Calculated properties

Compound	Symmetry	Theory	Result
SiGe	No. 8	GGA-PBE	volume of the unit cell 263.8 Å³; number of formula units Z 6
Au3NbSeS2Te	No. 8	HSE06	volume of the unit cell (16 atoms) 444.6 Å³
fcc palladium	-	GGA-PBEsol	volume of the unit cell 58.35 Å³; number of atoms in the cell 4; volume per atom 14.59 Å³
MgCdZn2O4	No. 38	MACE-MPA-0 (machine-learned potential)	volume of the unit cell 225.1 Å³; number of atoms in the cell 16
Ti3SnO8	No. 21	GFN1-xTB (tight binding)	volume of the unit cell (Z = 2) 248.6 Å³
KCu7Se8	No. 119	r²SCAN	volume of the unit cell 681.3 Å³; number of formula units Z 2
Si3CGe2	No. 8	vdW-DF-cx	volume of the unit cell (24 atoms) 421.4 Å³; volume per atom 17.56 Å³
La3BiAl4O12	No. 229	r²SCAN	volume of the unit cell (40 atoms) 431.2 Å³; volume per atom 10.78 Å³